Simulation summary

With r2SCAN, we obtain for ScMn6Sn2Ge4 (space group P6/mmm) an energy above hull of 63 meV/atom, a cohesive energy of 3.71 eV/atom, a states at Fermi level of 0.37 per eV per atom, an unenhanced Sommerfeld coefficient of 11.3 mJ/(mol K²), a density of 7.50 g/cm³ and a formation energy with spin-orbit coupling of -0.214 eV/atom.
Calculations on BaFeRhP2 (space group I-4m2) with PBEsol+DMFT yield an electronic heat capacity coefficient γ of 5.575 mJ/(mol K²).
With r2SCAN, we obtain for La4N3S (space group R-3m) an energy above hull of 0.0 meV/atom, a cohesive energy of 5.91 eV/atom, a states at Fermi level of 0.19 per eV per atom, an unenhanced Sommerfeld coefficient of 3.52 mJ/(mol K²) and a density of 6.46 g/cm³.
Calculations on PtV2S6 (space group C2/m) (at 6 GPa) with PBEsol+DMFT yield an electronic heat capacity coefficient γ of 4.563 mJ/(mol K²).
With r2SCAN, we obtain for CrHf3Se6 (space group R-3) an energy above hull of 43 meV/atom, a cohesive energy of 5.13 eV/atom, a states at Fermi level of 0.29 per eV per atom, an unenhanced Sommerfeld coefficient of 6.7 mJ/(mol K²), a density of 7.62 g/cm³ and a formation energy with spin-orbit coupling of -1.353 eV/atom.
Calculations on Mn2TiAl (space group Fm-3m) with r2SCAN yield an energy above hull of 0.0 meV/atom, a cohesive energy of 3.98 eV/atom, a states at Fermi level of 0.47 per eV per atom, an unenhanced Sommerfeld coefficient of 4.44 mJ/(mol K²) and a density of 5.72 g/cm³.
With r2SCAN+rVV10, we obtain for non-crystalline silicon barium aluminum oxynitride (Ba/(Si+Ba+Al) = 0.15, Al/(Si+Ba+Al) = 0.1, N/(N+O) = 0.16) (remark: a learned potential made the glass; the cells have voids) a vibrational entropy at 300 K of 1.84 k_B per atom and a zero-point energy of 97.8 meV/atom.
Calculations on PdAg3 (space group I4/mmm) with r2SCAN yield an energy above hull of 0.0 meV/atom, a cohesive energy of 3.25 eV/atom, a states at Fermi level of 0.26 per eV per atom, an unenhanced Sommerfeld coefficient of 2.44 mJ/(mol K²) and a density of 10.76 g/cm³.